Simulation summary

Crystal; Space group; System; Theory; Result; observed
MgZn3Ga; P21/m; -; r2SCAN; DOS at the Fermi level 0.21 per eV per atom; -
MnRuIr3; C2/m, #12; -; r2SCAN; "Ru quadrupolar coupling constant C_Q (absolute value) 16.7 MHz; highest-frequency Ru NQR line 4.89 MHz"; -
GeHTe; P-1, #2; -; r2SCAN+rVV10; "average volume of germanium atoms by Bader partitioning 20.7 Å^3; average volume of hydrogen atoms by Bader partitioning 9.3 Å^3; average volume of tellurium atoms by Bader partitioning 40.8 Å^3"; -
Nb3Br8; P-3m1, #164; -; r2SCAN+rVV10; "bandgap pressure coefficient α_P -17.6 meV/GPa; computed volume deformation potential of the band gap a_V 0.47 eV; computed change in the smallest direct energy gap per unit volumetric strain 0.31 eV; logarithmic volume derivative of the magnetic moment 0.21; bulk modulus B 26.9 GPa"; -
ReSeTe; Pm, #6; -; r2SCAN+D3(BJ); lowest optical phonon frequency at Γ (imaginary shown as negative) 98.58 1/cm; -
TaTi2C; P63/mmc; on the lattice of TaMo2C; r2SCAN; computed band-gap energy 0.00 eV; -
Ga5Al3GeO14; Cm, #8; -; DD-r2SCANH with spin-orbit coupling; E_g^dir − E_g (DD-r2SCANH) 0.06 eV; -
BaSrZnSb2; Cmc2_1, #36; -; r2SCAN; conduction-band effective mass 0.28 m₀; -
beta-CaB4O7; -; T = 600 K; r2SCAN; "Λ_median of heat-carrying phonons 2.9 nm; κ-weighted median phonon speed 3.2 km/s; median phonon lifetime (heat-carrying modes) 1.1 ps"; -
MgTiVO4; Imma, #74; -; r2SCAN+U; atomic volume 10.9 Å3/atom; -
δ′-SrSiO3; P2_1/c, #14; -; r2SCAN shifted to the HSE06 gap; "long-wavelength refractive index 1.66; ion-clamped dielectric constant 2.76; refractive index at a wavelength of 589 nm 1.67; static electronic birefringence 0.003; double refraction for 589 nm light 0.003; Abbe number 69"; SrSiO3 (monoclinic): refractive index 1.637 (at 589 nm, larger of two listed indices)
NbS2H; -; free-standing 2D crystal, 2L, parallel, top-layer S over bottom-layer H; rev-vdW-DF2; adhesion energy between the two layers 0.345 J m-2; -